Fe7Co4Si5 (Amm2) / r2SCAN meta-GGA / largest local moment 2.86 Bohr magnetons / μ_0M_s 1.10 T / absolute DOS spin polarization at E_F 76 % / energy gain of the FM state over the most stable alternative spin configuration 110 meV per magnetic atom
Na4NiOF4 (No. 59) / r²SCAN+U / μ_0M_s 0.00 T / energy gain of the FM state over the most stable alternative spin configuration -31 meV per magnetic atom
Ca(SCN)2 (calcium thiocyanate) (No. 15) / r²SCAN, of the electrons alone / birefringence 0.344 / optical index n 1.897
calcium magnesium germanide (CaMg7Ge4) (No. 215) / GGA-PBEsol / direction-averaged hole mass m_h (harmonic mean) 0.389 m₀ / VRH shear modulus G 37.59 GPa / VRH Young's modulus 90.23 GPa / ω_max(Γ) of the simulation cell 310.7 1/cm / energy of mixing ΔE_mix (reference states: Mg2Ge and Ca2Ge, both in space group Fm-3m) 10.68 meV per atom / ν_H 0.200
zirconium vanadium silicide (ZrVSi) (No. 129) / r2SCAN meta-GGA / E_f -0.81 eV/atom
TiMoN (I41md) / GGA-PBE / average volume per atom 12.2 Å³ per atom
KSrTiOsO6 (No. 216) / r²SCAN+rVV10 / total magnetic moment per atom 0.00 μ_B/atom
otavite (cadmium carbonate) (No. 167) / PBEsol+D3(BJ)-ATM / static dielectric constant 10.4
In2(BF4)F (No. 2) / HSE06 hybrid DFT / calculated direct band gap 2.68 eV
double perovskite Ba2CdWO6 (Fm-3m) / r2SCAN meta-GGA / mass density 7.57 g cm⁻³ / formation energy ΔE_cp relative to the most competing phases -30 meV per atom / cohesive energy (E_coh) 5.66 eV/atom
strontium copper phosphide (SrCuP) (No. 194) / r²SCAN+rVV10 / total magnetic moment per atom 0.00 μ_B/atom
Li2PtH4 (I4/mmm) / r2SCAN meta-GGA / total magnetic moment per atom 0.00 μ_B/atom
NaW4O8 (I4/m) / r2SCAN meta-GGA / total magnetic moment per atom 0.00 μ_B/atom
sodium barium cobalt hydride (NaBaCoH6) (No. 129) / HSE06 hybrid DFT / calculated direct band gap 4.17 eV
aluminum indium gallium arsenide (AlInGa2As4) (No. 115), 1 + 1 superlattice / GGA-PBEsol / calculated VBM–CBM gap 0.38 eV
Rb2Na3(N3)5 (No. 2) / GGA-PBEsol / total magnetic moment per atom 0.00 μ_B/atom